rock-salt NaI(100)/trigonal SrMg₂N₂(0001) interface | r2SCAN+rVV10 with HSE06 band edges | valence offset (film less substrate) -1.93 eV | conduction offset (film less substrate) -0.404 eV
Rb2Li2SeS in P4mm | r2SCAN+rVV10 | energy above hull 5 meV/atom | cohesive energy 3.18 eV/atom | density 3.34 g/cm³
trigonal lanthanum cerium platinum antimonide (LaCePt₂Sb₂) in No. 156 | r2SCAN+rVV10 | states at Fermi level with spin-orbit coupling 0.16 per eV per atom
orthorhombic CdZn(NH₂)F₃ in No. 31 | HSE06 hybrid DFT | calculated band gap 4.45 eV
La₂Sb₀.₇₅Bi₀.₂₅ in No. 139, substitutionally disordered alloy | r2SCAN+rVV10 | mixing energy -0.6 meV/atom | interaction parameter -0.010 eV per shared site | net spin moment 0.23 μB/atom | density 7.09 g/cm³ | volume above Vegard's law 0.2 %
Na2UF8 in I4/mmm | r2SCAN meta-GGA | density 4.58 g/cm³ | energy above competing phases -55 meV/atom | cohesive energy 4.68 eV/atom
rhombohedral rubidium palladium oxide (RbPd₂O₃) in No. 166 | r2SCAN meta-GGA | electrons per atom (filled shells, Rb 4p) 5.9 | band centre from the valence band top (filled shells, Rb 4p) -11.29 eV | electrons per atom (filled shells, Pd 4d) 8.4 | band centre from the valence band top (filled shells, Pd 4d) -3.07 eV | electrons per atom (filled shells, O 2p) 4.9 | band centre from the valence band top (filled shells, O 2p) -4.49 eV
Pm-3m Ca3PN(100) on P-3m1 BaMg2Sb2(10-11) | r2SCAN+rVV10 | work of separation 1.08 J/m² | shortest distance across 2.01 Å | interface dipole -0.675 eV
tetragonal YBi₂Cu₂O₄Se₂ in No. 139 | r2SCAN+rVV10 | rms displacement along one axis at 298 K (Y) 0.073 Å | rms displacement along one axis at 298 K (Bi) 0.073 Å | rms displacement along one axis at 298 K (Cu) 0.114 Å | rms displacement along one axis at 298 K (O) 0.083 Å | rms displacement along one axis at 298 K (Se) 0.100 Å
MgMn3Se4 in Pmn21, at 300 K | r2SCAN+rVV10 | frequency below which heat is carried in 100 nm grains (50%) 46 cm-1 | frequency below which heat is carried in 100 nm grains (90%) 103 cm-1
triclinic Bi₆CdO₄(PO₄)₄ in No. 2 | r2SCAN meta-GGA | field gradient Vzz (Cd) 9.56 ×10²¹ V/m² | field gradient's asymmetry (Cd) 0.91
TaNb4CN4 in I4mm, (110) surface, 6.6 Å film | r2SCAN meta-GGA | surface energy 1.58 J/m2
monoclinic Pd₂As₂O₇ in No. 12 | r2SCAN meta-GGA | mean Bader charge (Pd) 1.04 e | mean Bader charge (As) 2.85 e | mean Bader charge (O) -1.11 e
Cu2MgSiSe4 in I-42m | r2SCAN meta-GGA | calculated band gap 1.24 eV
monoclinic SrZrGe₂O₇ in No. 5, free holes | HSE06 with spin–orbit coupling | Seebeck coefficient at 300 K (doping 1e+18 per cm³) 672 μV/K | Seebeck coefficient at 300 K (doping 1e+19 per cm³) 475 μV/K | Seebeck coefficient at 300 K (doping 1e+20 per cm³) 282 μV/K | Seebeck coefficient at 300 K (doping 1e+21 per cm³) 124 μV/K
orthorhombic intermetallic Ca₃Pt₃Cu in No. 63 | r2SCAN meta-GGA | bulk modulus 81 GPa
Ca2HgOsO6 in R3 | r2SCAN shifted to the HSE06 gap | calculated onset above band gap 0.11 eV | onset of direct absorption at 10 per μm 1.44 eV | efficiency of an ideal solar cell 0.5 μm thick by direct absorption 28.1 %
rhombohedral hafnium gallium carbide (Hf₅Ga₂C₃) in No. 166 | r2SCAN meta-GGA | rms displacement along one axis at 298 K (Hf) 0.052 Å | rms displacement along one axis at 298 K (Ga) 0.106 Å | rms displacement along one axis at 298 K (C) 0.061 Å
orthorhombic intermetallic LaPd₄Al in No. 65 | r2SCAN meta-GGA | field gradient Vzz (La) 10.4 ×10²¹ V/m² | field gradient's asymmetry (La) 0.20 | quadrupole coupling size (La) 51.8 MHz | highest NQR line (La) 11.1 MHz | field gradient Vzz (Al) 2.73 ×10²¹ V/m² | field gradient's asymmetry (Al) 0.88
Sc2FeGa3 in P63/mmc | r2SCAN meta-GGA | formation energy -0.51 eV/atom
rock-salt strontium monoxide | rVV10 | formation energy -2.98 eV/atom; vs measured: formation enthalpy = -141 kcal/mol (rock salt)
monoclinic sodium calcium protactinium telluride (Na₂Ca₃PaTe₆) in No. 12 | r2SCAN+rVV10 | volume 31.8 Å³/atom
orthorhombic copper nickel oxide (Cu₂NiO₃) in No. 59 | r2SCAN+U | mean Bader charge (Cu) 1.13 e | mean Bader charge (Ni) 1.31 e | mean Bader charge (O) -1.19 e
non-crystalline Sn₀.₃₉Al₀.₃₁Ga₀.₃O₁.₆₉₅ | r2SCAN+rVV10 (remark: a learned potential made the glass) | density 5.352 g/cm³ | Young's modulus 136.383 GPa | mean coordination of the cations 5.152 | mean bond length 1.952 Å | formation energy -2.232 eV/atom
rhombohedral intermetallic Fe₂Co₂Ga in No. 166 | DFT (PBEsol) | net magnetic moment 1.49 μB/atom
NaTbSe2 in R-3m | r2SCAN+rVV10 (remark: 4f levels left out) | energy above hull 0.0 meV/atom | density 5.59 g/cm³
tetragonal intermetallic AlTaNi₂ in No. 123 | PET-OMat-S (machine-learned potential) | volume 13.1 Å³/atom
B3 aluminium antimonide | AFQMC on cohesion (against r2SCAN) | correction by AFQMC to the cohesive energy 0.15 eV per atom
tetragonal yttrium nickel germanide (YNiGe₃) in No. 107 | r2SCAN meta-GGA | width of hyperbolic range 0.00 eV | mean interband ε2 from 800 to 2500 nm 41
ZrSe3 in P21/m, Sb on Se's site, site 2e at 0.61 0.25 0.83, in the growth that favours it most | r2SCAN+rVV10 with HSE06 band edges | formation energy with Fermi level at valence band top (charge +3) 1.14 eV | formation energy with Fermi level at valence band top (charge +2) 1.16 eV | formation energy with Fermi level at valence band top (charge +1) 1.30 eV | formation energy with Fermi level at valence band top (charge 0) 1.60 eV | formation energy with Fermi level at valence band top (charge -1) 2.32 eV
c-BN(100) grown on tetragonal PrOI(001) | r2SCAN+rVV10 | work of separation 0.270 J/m² | shortest distance across 3.20 Å | interface dipole 0.170 eV
CoBiSb in Pmn21 | r2SCAN meta-GGA | states at the Fermi level per eV per atom of its element (Co 3d) 0.49 | states at the Fermi level per eV per atom of its element (Bi 6s) 0.017 | states at the Fermi level per eV per atom of its element (Bi 6p) 0.24 | states at the Fermi level per eV per atom of its element (Sb 5s) 0.019 | states at the Fermi level per eV per atom of its element (Sb 5p) 0.19